{"compound": "barium iron antimonide BaFe₂Sb₂", "space_group": "I4/mmm", "system": "double counting: fixed, bands: r2scan, kelvin: 600", "method": "r2SCAN+DMFT at 600 K with a fixed double counting", "resistivity's change with a tenth of the assumed scattering rate [%]": 1, "paramagnet's power factor at 600 K by DMFT [μW/(cm K²)]": 1.3, "paramagnet's electronic thermal conductivity at 600 K by DMFT [W/(m K)]": 4.2}
{"compound": "Co7Ni", "space_group": "Fm-3m", "method": "r2SCAN+DMFT at 600 K with a fixed double counting", "resistivity's change with a tenth of the assumed scattering rate [%]": 45, "paramagnet's electronic thermal conductivity at 600 K by DMFT [W/(m K)]": 56.6}